| Crystal | Symmetry | System | Functional | Remark | Result |
|---|---|---|---|---|---|
| CuHgF4 | I4/mcm | - | r2SCAN meta-GGA | - | energy above hull (E_hull) 0.0 meV/atom; cohesive energy 3.04 eV per atom; density ρ 7.32 g/cc; formation energy with SOC -1.718 eV per atom |
| PbSb2O6-type CaSb2O6 | P-31m | (0001) surface, ending in half a plane of Ca over 3 O | r2SCAN meta-GGA | - | γ_surf 0.92 J m⁻² |
| Ti2CrIr | P4/mmm | - | MACE-MPA-0 (machine-learned potential) | - | bulk elastic modulus 205 GPa |
| AgF3 | Im-3 | - | r2SCAN meta-GGA | - | E_form -1.16 eV per atom |
| HfSnO4 | I41/amd | - | MACE-MPA-0+D3(BJ) (machine-learned potential) | - | cell volume per atom 13.2 Å3/atom |
| ErZnAl(10-10) | P63/mmc | ZnAl-terminated, with 2 Er beneath | r2SCAN meta-GGA | - | surface relaxation Δz of the outer Zn atoms (relative to the slab center, outward positive) 0.04 Å; surface relaxation Δz of the outer Al atoms (relative to the slab center, outward positive) 0.10 Å |
| RbCu2VS4 | Ama2 | - | r2SCAN meta-GGA | - | highest LO frequency of the IR-active modes 496 cm-1 |
| Hf3S3SeTe2 | P31m | - | r2SCAN+SOC | doubtful: it includes the strain energy of another functional's geometry | E_form -1.48 eV per atom |